| compound | symmetry | case | method | remark | result |
|---|---|---|---|---|---|
| rhombohedral NaScAg2Cl6 | R3 | -0.75% biaxial strain in the (0001) plane | DFT (PBEsol) | - | mean atomic volume 23.1 Å³ per atom |
| AlGaN2(0001) with a HfSn overlayer | - | - | r2SCAN meta-GGA | - | interfacial energy per unit area (γ_int) 0.03 J m⁻² |
| CuAlS2(110) with a CaAg(010) overlayer | - | - | r2SCAN+rVV10 | this method failed a lab check: work of separation | separation work 1.19 J m⁻² |
| non-crystalline Si17.9B14.7Zr3.2O64.2 | - | - | r2SCAN+rVV10 | a learned potential made the glass | average Born dynamical charge of boron 2.26 e; average Born dynamical charge of oxygen -1.65 e; average Born dynamical charge of silicon 3.32 e; average Born dynamical charge of zirconium 4.16 e |
| monoclinic NiAsS4 | C2/m | - | rVV10 | - | incompressibility 44 GPa |
| chalcopyrite CdSnAs2 | I-42d | +3% uniaxial strain along [110] | HSE06 hybrid DFT | - | elastic strain energy 5.432 meV/atom; applied uniaxial stress (σ > 0 for tension) 1.941 GPa |
| trigonal Ba3Fe2ZrO8 | P-3m1 | - | r2SCAN+SOC | - | anisotropy constant K -0.10 MJ/m³; magnetocrystalline anisotropy (MCA) -0.072 meV per magnetic atom |
| D019 Mn3Ga(10-10) surface | - | - | r2SCAN meta-GGA | - | γ_surf 1.32 J m⁻² |
| C14H14O4 | P-1 | - | r2SCAN+rVV10 shifted to the HSE06 gap | - | photon energy hν at the 1 per micron onset of direct absorption 3.56 eV; calculated onset–gap separation (E_onset − E_gap) 0.08 eV; photon energy hν at the 10 per micron onset of direct absorption 3.64 eV; direct optical absorption coefficient α at λ = 589 nm 0.00 per μm; photovoltaic efficiency limit of a 0.5 μm film from direct optical transitions 1.0 % |
| cubic HfZr6Zn | Pm-3 | - | r2SCAN meta-GGA | - | heat of formation 0.03 eV per atom |
| wadeite (K2ZrSi3O9) | - | point defect N(O), site 6h at 0.48 0.39 0.25 | r2SCAN with HSE06 band edges | further charges may be stable | number of unpaired electrons (q = 0) 1; number of unpaired electrons (q = -1) 0.00 |
| rhombohedral Y3InO6 | R-3 | self-trapped hole (STH) | r2SCAN meta-GGA | - | polaron stabilization energy 0.44 eV; energy level above the valence band maximum 1.20 eV; lattice deformation energy 0.76 eV |
| trigonal BaIrRhO6 | P-31m | - | SevenNet-l3i5 (machine-learned potential) | - | incompressibility 76 GPa |
| monoclinic SrMg31Ru32P32 | Cm | - | r2SCAN meta-GGA | - | heat of formation -0.68 eV per atom |
| ThMo2Si2C | P4/mmm | - | r2SCAN meta-GGA | - | energy width ΔE of the hyperbolic window 0.00 eV; mean interband ε″ (800–2500 nm) 33 |
| tetragonal Au2AgIn | I4/mmm | - | r2SCAN meta-GGA | - | ρλ along the worst axis 9.52 ×10⁻¹⁶ Ω m² |
| cubic TiVTc2 | Fm-3m | double counting: fixed, bands: r2scan, kelvin: 600 | r2SCAN+DMFT at 600 K with a fixed double counting, paramagnetic | - | paramagnetic DMFT band gap 0.0 eV; effective mass enhancement from dynamical mean-field theory 1.11; linear specific-heat coefficient γ (DMFT, per f.u.) 8.4 mJ/(mol K²); long-lived local magnetic moment (DMFT) 0.09 μ_B; DMFT instantaneous local magnetic moment 1.767 μ_B |
| CaNd2B15H2 | I4/mmm | - | r2SCAN meta-GGA | - | polarised reflectance contrast ΔR at 633 nm 3 points; ⟨ε_2^inter⟩ (λ = 800–2500 nm) 16.2; spectrally averaged (700–1350 nm) volume-normalised absorption of a small nanosphere in water 27.2 μm² per μm³; spectrally averaged (400–700 nm) volume-normalised absorption of a small nanosphere in water 7.2 μm² per μm³ |
| trigonal Ra2SrSe3 | P-3m1 | point defect Sr(i), in the growth that favours it most | r2SCAN+rVV10 with HSE06 band edges | - | midgap formation energy 0.70 eV |
| Fd-3m LaPt2(111) on R-3c IrF3(01-12) | - | - | r2SCAN+rVV10 | this method failed a lab check: work of separation | separation work 3.15 J m⁻² |
| tetragonal Cs2Gd2Bi2S | I4/mmm | - | r2SCAN+rVV10 | - | EFG V_zz (S) 1.16 ×10²¹ V/m²; asymmetry parameter of the electric field gradient at S 0.00; S quadrupolar coupling magnitude 1.94 MHz; frequency of the uppermost S NQR line 0.971 MHz |
| yavapaiite (KFe(SO4)2) | - | - | r2SCAN+U shifted to the HSE06 gap | - | refractive index (589 nm, 8° from c) 1.71; refractive index n at 6° from [010] (λ = 589 nm) 1.72; index of refraction at 589 nm approximately perpendicular to the bc-plane 1.73 |
| Mn2GaAl | P4/mmm | - | r2SCAN meta-GGA | - | calculated bandgap energy 0.00 eV |
| tetragonal Cd2AsI | I-42d | at 3 GPa | SevenNet-0 (machine-learned potential) | - | mean atomic volume 32.6 Å³ per atom |
| tetragonal Sr2Pd4BiAs3 | P-4m2 | - | r2SCAN meta-GGA | - | DOS at E_F 0.45 per eV per atom |
| tetragonal RhNiZn2 | I4/mmm | - | DFT-LDA | - | density of states N(E) averaged over approximately E_F ± 0.4 eV 0.445 states/eV per atom |
| tetragonal LaNi2P2 | P4/nmm | - | r2SCAN meta-GGA | - | heat of formation -1.06 eV per atom |
| Cs2TiI6 | Fm-3m | - | r2SCAN meta-GGA | - | minimum optical phonon frequency ω_min at the Γ point (imaginary modes negative) 21.83 1/cm |
| non-crystalline B30.2Na16.3O53.5 | - | - | r2SCAN+rVV10 | a learned potential made the glass | ε_∞ 2.27; ε(0) 6.01 |
| Mn6GaGe | P4/mmm | +2% biaxial strain in the (100) plane, other dimensions held | DFT (PBEsol) | - | density of states N(E) averaged over approximately E_F ± 0.2 eV 0.896 states/eV per atom; spin polarization near the Fermi level -8.93 %; largest on-site spin moment 2.953 μ_B; elastic strain energy 9.377 meV/atom; mean in-plane stress (negative in compression) 6.067 GPa |
| monoclinic BaZnWF7 | P2_1/c | - | HSE06 hybrid DFT | - | max. abs. magnetic moment per W atom (within atomic spheres) 1.46 μ_B |
| Y3Sc7Ni4 | C2/m | - | r2SCAN meta-GGA | - | Y 4d contribution to N(E_F) in states per eV per Y atom 0.77; Sc 3d contribution to N(E_F) in states per eV per Sc atom 0.77; Ni 3d contribution to N(E_F) in states per eV per Ni atom 0.20 |